First-principles data

| compound | space group | functional | remark | result |
|---|---|---|---|---|
| CaC2-type barium dioxide | - | r2SCAN with HSE06 band edges | only lower bounds | p-type pinning level above the valence band edge 0.42 eV |
| zirconium triselenide | P2₁/m, No. 11 | r2SCAN+rVV10 with HSE06 band edges | - | p-type pinning level above the valence band edge -0.82 eV; n-type doping limit below the CBM -0.94 eV |
| Al₂GaP₃ | Cc, No. 9 | r2SCAN with HSE06 band edges | - | p-type pinning level above the valence band edge -0.22 eV; n-type doping limit below the CBM -0.60 eV |
| double perovskite TaScBa₂O₆ | - | r2SCAN with HSE06 band edges | - | p-type pinning level above the valence band edge 1.00 eV; n-type doping limit below the CBM 0.04 eV |
| cubic antiperovskite Na₃OCl | - | r2SCAN with HSE06 band edges | only lower bounds | p-type pinning level above the valence band edge 0.83 eV; n-type doping limit below the CBM -0.37 eV |
| ZnCd₃Se₄ | P4̄3m, No. 215 | r2SCAN+rVV10 with HSE06 band edges | - | p-type pinning level above the valence band edge -0.20 eV; n-type doping limit below the CBM -0.72 eV |
| Cu₂AgSbS₄ | I4̄2m, No. 121 | r2SCAN with HSE06 band edges | only lower bounds | p-type pinning level above the valence band edge -0.71 eV; n-type doping limit below the CBM 0.02 eV |
| gallium(III) iodate | P6₃, No. 173 | r2SCAN with HSE06 band edges | - | p-type pinning level above the valence band edge 1.70 eV; n-type doping limit below the CBM 1.29 eV |
| CdCu₂SiSeS₃ | Cm, No. 8 | r2SCAN with HSE06 band edges | - | p-type pinning level above the valence band edge 0.20 eV; n-type doping limit below the CBM 0.94 eV |
| AgAuO2 | P21/c | r2SCAN with HSE06 band edges | - | p-type pinning level above the valence band edge -0.08 eV; n-type doping limit below the CBM 0.07 eV |
| CaGaO₄B | Ccc2, No. 37 | r2SCAN with HSE06 band edges | only lower bounds | p-type pinning level above the valence band edge 1.23 eV; n-type doping limit below the CBM 0.41 eV |
| roquesite (copper indium disulfide) | - | r2SCAN with HSE06 band edges | - | p-type pinning level above the valence band edge -0.16 eV; n-type doping limit below the CBM -0.26 eV |
| LaTaO4 | Cmc21 | r2SCAN with HSE06 band edges | The perfect crystal gains by a distortion that a defect or a carrier set off in another calculation, so it is probably unstable at 0 K, and these numbers are for the undistorted form | p-type pinning level above the valence band edge 1.66 eV |